Formula, Space group, System, Method, Remark, Result
CaZnOSe, P63mc, (10-10) surface, r²SCAN, -, specific surface energy 0.53 J/m²
Fe2CoGa5, P4/mmm, -, r²SCAN, -, mass per unit volume 8.08 g cm⁻³; formation energy ΔE_cp relative to the most competing phases 161 meV atom⁻¹; cohesive energy per atom 3.52 eV per atom; total DOS at the Fermi energy 0.41 per eV per atom
Ba2RuO2Se2, C2/m, absolute temperature 600 K, r²SCAN, -, median v_g of heat-carrying phonons along the direction of lowest κ 1.4 km/s; median relaxation time of heat-carrying phonons along the lowest-κ direction 16 ps
K2CeBiS4, P2/m, -, HSE, -, computed E_g (direct) 2.84 eV
BaZrWN4, Pna21, -, r²SCAN, -, computed E_g (direct) 2.74 eV
Ir7Sn4B3 (12-30), P63/m, -, r²SCAN, -, workfunction 4.87 eV
Cs2LiNpBr6, Fm-3m, -, r²SCAN+rVV10, -, energy above the convex hull 8 meV atom⁻¹; cohesive energy per atom 3.67 eV per atom; mass per unit volume 4.78 g cm⁻³
C34H22N4O8, P-1, -, r²SCAN+rVV10, -, computed E_g 2.39 eV
MoRhPt, I4mm, -, r²SCAN, -, Fermi-level DOS projected onto Mo 4d orbitals (per eV per Mo atom) 0.85; Fermi-level DOS projected onto Rh 4d orbitals (per eV per Rh atom) 0.69; Fermi-level DOS projected onto Pt 5d orbitals (per eV per Pt atom) 0.39
triclinic CaGe2O5, -, -, r²SCAN, -, root-mean-square displacement of calcium atoms along a at 298 K 0.075 Å; root-mean-square displacement of calcium atoms along b at 298 K 0.076 Å; root-mean-square displacement of calcium along the c axis at 298 K 0.102 Å; root-mean-square displacement of germanium atoms along a at 298 K 0.059 Å; root-mean-square displacement of germanium atoms along b at 298 K 0.057 Å; root-mean-square displacement of germanium along the c axis at 298 K 0.057 Å
Fd-3m Ge(110) on I-42d ZnSiAs2(110), -, -, HSE, not checked against measurements, valence band lineup (Ge measured from ZnSiAs2) 0.79 eV; conduction band lineup (Ge measured from ZnSiAs2) -0.19 eV
CsMgVCl6, C2, -, HSE, -, computed E_g (direct) 3.01 eV
SrPt2SnBi, P21/m, -, r²SCAN+rVV10, -, bare conduction-electron plasma energy E_p 3.84 eV; minimum Drude plasma frequency over polarization directions 2.52 eV; lowest plasmon energy ħω_pl 11.80 eV; negative of the ratio of the real to the imaginary part of the permittivity at 633 nm 0.40; fraction of incident sunlight absorbed by an opaque specimen 40 %; T_lum (film thickness 10 nm) 34 %
Ni6ZnAl8, R-3, -, r²SCAN, -, average volume of nickel atoms by Bader partitioning 21.7 Å³; average volume of zinc atoms by Bader partitioning 12.9 Å³; average volume of aluminum atoms by Bader partitioning 7.4 Å³
NbSeS, R3m, -, r²SCAN+rVV10, -, relaxation strain of the exfoliated layer 0.0 %; bulk interlayer spacing 6.27 Å; min. interlayer contact length 3.62 Å
Y3Co3Sn, Cmcm, -, MACE-MPA-0 (machine-learned potential), without LO-TO splitting, highest phonon wavenumber at q = 0 (without LO–TO splitting) 231 1/cm
InPu2Cl6, P-31m, -, r²SCAN+rVV10, -, magnetization 0.44 T
Pd6Cu2Sb, C2/m, -, r²SCAN, -, volume per atom 14.9 A^3/atom
NbV2Si, Cmcm, -, r²SCAN, -, plasma frequency 3.29 eV; rms band velocity at the Fermi level 3.24 ×10⁵ m/s; bulk resistivity × electron mean free path 15.7 ×10⁻¹⁶ Ω m²; smallest principal plasma frequency 3.23 eV; maximum Drude plasma frequency 3.39 eV; ρλ product along the best axis 14.0 ×10⁻¹⁶ Ω m²
α-MnS, -, -, r²SCAN+U+rVV10, -, computed E_g (direct) 2.98 eV
Mg2Ir3PtGe4, P-4m2, -, r²SCAN, -, real part of the relative permittivity at 633 nm -0.25; imaginary part of the dielectric function at 633 nm 20
HfPd2 (110), I4/mmm, -, r²SCAN, -, workfunction 4.18 eV
Ba3CaGa3, P63/mmc, "neutral calcium vacancy (V(Ca)), relative to the pure elements, supercell of 42 atoms", GGA-PBEsol, -, formation enthalpy 0.75 eV
Ta6InSb, Pm-3, -, r²SCAN, -, average volume of tantalum atoms by Bader partitioning 17.7 Å³; average volume of indium atoms by Bader partitioning 19.4 Å³; average volume of antimony atoms by Bader partitioning 22.5 Å³
ilmenite-type MgGeO3, -, -, HSE, -, "lattice thermal conductivity (LTC) along the highest-LTC direction, HSE06-BTE, 300 K 17.58 W/mK; increase in lattice thermal conductivity on isotopic purification at 300 K (HSE06) 2.6 %"
NbVMoFe, F-43m, -, r²SCAN, -, plasma frequency 5.03 eV; rms band velocity at the Fermi level 5.04 ×10⁵ m/s; bulk resistivity × electron mean free path 10.4 ×10⁻¹⁶ Ω m²; degree of spin polarization of the current -9 %
zinc-blende GaP, F-43m, Cd on Ga's site next to O on P's site, r²SCAN, -, metastable (0/1−) charge transition level above the VBM 1.54 eV; metastable (1−/2−) charge transition level above the VBM 1.58 eV
MnCrTe4, P2/m, -, r²SCAN+rVV10, -, elastic constant C44 23.6 GPa; elastic constant C55 12.1 GPa; elastic constant C66 11.6 GPa; elastic constant C15 0.7 GPa; elastic constant C25 -7.9 GPa; elastic constant C35 8.6 GPa
Ni3Cu3Te, P3, -, r²SCAN, -, mass per unit volume 8.11 g cm⁻³; formation energy ΔE_cp relative to the most competing phases 126 meV atom⁻¹; cohesive energy per atom 3.92 eV per atom; total DOS at the Fermi energy 0.63 per eV per atom
NiAs-type IrSn (21-30), -, -, r²SCAN, -, workfunction 4.63 eV
cubic GaN, -, +2.4% equibiaxial strain in (110), DFT-LDA, -, ΔE vs. the undeformed cell 16.07 meV atom⁻¹; half-trace of the in-plane stress tensor (compression negative) 9.368 GPa
Ca2InGaF8, P2/m, -, r²SCAN, -, elastic constant C44 12.8 GPa; elastic constant C55 47.7 GPa; elastic constant C66 5.2 GPa; elastic constant C15 16.2 GPa; elastic constant C25 6.6 GPa; elastic constant C35 19.2 GPa